Simulation summary

OPb₂Ti₆(101̄0) surface (P3̄m1), t_film = 5.1 Å by MACE-MPA-0 (machine-learned potential) => surface energy 1.18 J/m²
Ru3Co2Ni (P3m1), (11-20) surface, 7.9 Å film by MACE-MPA-0 (machine-learned potential) => surface energy 2.58 J/m²
AgAuCuIn₃(110) surface (C2/m), t_film = 4.7 Å by HSE06 hybrid DFT (remark: doubtful: it includes the strain energy of another functional's geometry) => surface energy 0.55 J/m²
Ga₄Mn(110) surface (Pnnm) by r2SCAN meta-GGA => surface energy 0.70 J/m²
In2SbP (I-42d), (101) surface by r2SCAN meta-GGA => surface energy 0.68 J/m²
Ca3NbO6 (R-3), (21-31) surface by r2SCAN meta-GGA => surface energy 0.58 J/m²
Ti2MnNiSi2 (P21/m), (11-2) surface by r2SCAN+rVV10 => surface energy 2.48 J/m²
KMo₂O₈Sc(0001) surface (P3̄m1) by r2SCAN+rVV10 => surface energy 0.35 J/m²
Ba₂CaI₁₂Rb₆(022̄1) surface (R3̄) by r2SCAN meta-GGA => surface energy 0.14 J/m²
AlRbSiTe₄(110) surface (I222) by r2SCAN meta-GGA => surface energy 0.15 J/m²
AlCaIr₂Zr(100) surface (I4̄m2), t_film = 4.2 Å by r2SCAN+SOC (remark: doubtful: it includes the strain energy of another functional's geometry) => surface energy 1.42 J/m²
Nd(NH₂SO₃)₃·2H₂O(011̄) surface (P1̄), top layer O (out of HO), then H, H (out of HO) and HSO by r2SCAN+rVV10 => surface energy 0.39 J/m²
BaS₃Sc₂(112̄0) surface (P3̄m1), t_film = 3.8 Å by vdW-DF3-opt2 (remark: doubtful: it includes the strain energy of another functional's geometry) => surface energy 0.83 J/m²
As₅SSc₆(101̄) surface (C2/m) by r2SCAN meta-GGA => surface energy 0.71 J/m²
BCoNSc(100) surface (P4/nmm), t_film = 9.9 Å by HSE06 hybrid DFT (remark: doubtful: it includes the strain energy of another functional's geometry) => surface energy 2.51 J/m²
TiWAs2 (P-6m2), (20-21) surface by DFT (PBEsol) => surface energy 1.93 J/m²
Hf₄PSi(101) surface (P4/mcc), t_film = 4.0 Å by HSE06 hybrid DFT (remark: doubtful: it includes the strain energy of another functional's geometry) => surface energy 2.15 J/m²
Ca4MgSe5 (R-3m), (10-17) surface, ending in half a plane of Mg over Se by r2SCAN+rVV10 => surface energy 0.66 J/m²
CsAlCl4 (Pnma), (001) surface, ending in Cl over Cl and CsCl2 by r2SCAN+rVV10 => surface energy 0.14 J/m²
CaMg₆MnO₈(100) surface (P4/mmm) by r2SCAN+U => surface energy 0.82 J/m²
AsCo₂LaN(100) surface (Cmcm), t_film = 7.5 Å by r2SCAN meta-GGA => surface energy 1.52 J/m²
Rh2WO6 (P42/mnm), (001) surface, ending in Rh over 2 O by r2SCAN meta-GGA => surface energy 1.65 J/m²
GeIn₂N₄Zn(230) surface (Pc) by r2SCAN meta-GGA (remark: may be polar) => surface energy 1.57 J/m²
GaSn₂Zr₅(101) surface (I4/mcm), t_film = 12.2 Å by BLYP (remark: doubtful: it includes the strain energy of another functional's geometry) => surface energy 1.20 J/m²